Computed values

formula; symmetry; system; theory; remark; result
Ca4PBiBrCl; #10; -; DFT-r2SCAN; -; conduction-band effective mass 0.40 m₀
Ba(OH)Br; Pnma; interstitial Br; r2SCAN with HSE06 band edges; -; "(+/0) thermodynamic transition level above the valence band edge 2.03 eV; (+/0) thermodynamic transition level below the conduction band edge 3.72 eV; (0/-) thermodynamic transition level above the valence band edge 2.26 eV; (0/-) thermodynamic transition level below the conduction band edge 3.49 eV"
BaMg2P2; Fddd; -; r2SCAN+rVV10; -; "electron effective mass for density of states calculations 0.41 m₀; conduction-band effective DOS at 300 K 6.6e+18 cm⁻³; energy offset of the second conduction band from the first 0.89 eV; hole eff. mass 0.57 m₀; m*_DOS,h 1.1 m₀; effective density of states in the valence band at 300 K 2.8e+19 cm⁻³"
ZnScRhO4 (zinc scandium rhodium oxide); #74; -; DFT-r2SCAN; -; "electron effective mass for density of states calculations 0.61 m₀; conduction-band effective DOS at 300 K 1.2e+19 cm⁻³; energy offset of the second conduction band from the first 0.76 eV; hole eff. mass 2.1 m₀; m*_DOS,h 2.1 m₀; effective density of states in the valence band at 300 K 7.7e+19 cm⁻³"
Li2MgSi (lithium magnesium silicide); #215; missing Si atom; r2SCAN with HSE06 band edges; further charges may be stable; "(2+/+) thermodynamic transition level above the valence band edge 0.42 eV; (2+/+) thermodynamic transition level below the conduction band edge 0.07 eV; (+/0) thermodynamic transition level above the valence band edge 0.48 eV; (+/0) thermodynamic transition level below the conduction band edge 0.02 eV"
AlTeS; #14; +4.5% [010]/[001] shear strain; DFT-HSE06; -; calculated bandgap 0.00 eV
ScGa(BO3)2; #148; (10-14)-oriented surface, outermost layer O, subsurface O and ScGaB2O2, from the bulk band edges; DFT-r2SCAN; -; surface electron affinity (EA) 2.86 eV
NaLi2TlCl6 (sodium lithium thallium chloride); #146; -; DFT-r2SCAN; -; energy offset between the first and second valence bands 0.00 eV
GeMoO5; #85; -; DFT-r2SCAN; -; "weighted surface energy γ̄ (Wulff shape) 0.43 J/m²; fraction of the Wulff shape covered by the predominant {hkl} family 53 %; flatness of the Wulff construction 4.19; elongation of the Wulff polyhedron 1; degree of sphericity of the equilibrium crystal habit 0.68; formation energy ΔE_f for a 5 nm crystallite -1.847 eV/atom"
CaRhPtSi2 (calcium rhodium platinum silicide); #119; -; DFT-r2SCAN; metallic, and in good metals electrons carry most of the heat; "ratio of bulk to shear moduli (K/G) 1.89; compressional wave velocity 5.43 km s⁻¹; transverse wave speed c_T 3.02 km s⁻¹; average sound speed v_avg 3.36 km s⁻¹; T_Debye 391 K; minimum lattice thermal conductivity 0.97 W m⁻¹ K⁻¹"
Ba2In2O5 (barium indium oxide); #12; -; SevenNet-l3i5 (machine-learned potential); -; lowest Γ-point phonon frequency excluding acoustic modes (imaginary reported as negative) 77.32 cm⁻¹
KHg4Bi3 intermetallic; #123; -; DFT-r2SCAN; -; average volume per atom 32.5 Å³/atom
ordered La3AsTe0.5S1.5; #12; -; r2SCAN+rVV10; -; occupied S 3p band centre relative to E_F -4.58 eV
Pb3SbF9; #129; -; a learned potential, harmonic, on a structure that the potential relaxed and DFT didn't; -; "wavenumber of the lowest-lying q = 0 optical phonon computed with an ML potential (negative for an unstable mode) 29 cm⁻¹; MLIP highest zone-center phonon frequency without the non-analytical correction 521 cm⁻¹; phonon ω_min over cell-doubling q (ML potential, < 0 if imaginary) 19 cm⁻¹; frequency of the most unstable phonon mode with a machine-learned interatomic potential (negative, or 0 if all modes are stable) 0 cm⁻¹; MLIP maximum phonon frequency 539 cm⁻¹; mean phonon frequency ⟨ω⟩ (MLIP) 186 cm⁻¹"
Mn2SiO6; Pnnm; -; r2SCAN+U; -; magnetization M 0.00 μ_B/atom
CsCrTe2 (cesium chromium telluride); #160; +1% biaxial (0001) strain at constant perpendicular cell length; DFT-PBEsol; -; magnetization M 0.75 μ_B/atom
HfTaFe intermetallic; #107; -; DFT-r2SCAN; -; "m(Hf) -0.13 μB; m(Ta) -0.23 μB; m(Fe) 1.57 μB"
Tl3Nd2DyS6 (thallium neodymium dysprosium sulfide); #12; -; r2SCAN+rVV10; -; "electron effective mass for density of states calculations 3.6 m₀; conduction-band effective DOS at 300 K 1.7e+20 cm⁻³; energy offset of the second conduction band from the first 0.15 eV; hole eff. mass 0.36 m₀; m*_DOS,h 0.38 m₀; effective density of states in the valence band at 300 K 5.9e+18 cm⁻³"
In4Ga3P6Sb; #160; at the lattice parameters of In4Ga3As6Sb; HISS+SOC; -; calculated bandgap 0.00 eV
Zr3NiPt2ZnGa2; #38; -; DFT-r2SCAN; -; "Bader partial charge averaged over Zr sites 1.72 e; Bader partial charge averaged over Ni sites -0.92 e; Bader partial charge averaged over Pt sites -1.95 e; Bader partial charge averaged over Zn sites -0.15 e; Bader partial charge averaged over Ga sites -0.10 e"
Ag3NbSe2S2; Cmm2; -; r2SCAN+rVV10 and r2SCAN; -; "C11 38.7 GPa; C12 26.8 GPa; C13 10.3 GPa; C22 42.5 GPa; C23 11.4 GPa; C33 55.5 GPa"
AgAuGa2Se4 (silver gold gallium selenide); #82; -; r2SCAN+rVV10; -; "calculated minimum direct band gap 0.25 eV; calculated band-gap energy (incl. SOC) 0.20 eV"
NbSi (niobium silicide); #63; -; DFT-r2SCAN; -; "energy released on N2 uptake 4.03 eV per molecule; N2 uptake by weight in the first reaction step 6.2 %"
YIr2Al4 intermetallic; #62; -; DFT-r2SCAN; -; DOS at the Fermi level 0.50 per eV per atom